r²SCAN run on TlGd(CO3)2 (C2/c) finished: EFG tensor eigenvalue Vzz for Tl = -4.75 ×10²¹ V/m², (Vxx − Vyy)/Vzz at the Tl site = 0.84, EFG tensor eigenvalue Vzz for Gd = -10.0 ×10²¹ V/m², (Vxx − Vyy)/Vzz at the Gd site = 0.80, Gd quadrupolar coupling constant CQ (absolute value) = 307 MHz, Gd NQR frequency ν_NQR (highest line) = 169 MHz
r²SCAN run on orthorhombic AgPdSnSe4 (Imma) finished: EFG tensor eigenvalue Vzz for Ag = -2.56 ×10²¹ V/m², (Vxx − Vyy)/Vzz at the Ag site = 0.86, EFG tensor eigenvalue Vzz for Sn = -6.16 ×10²¹ V/m², (Vxx − Vyy)/Vzz at the Sn site = 0.07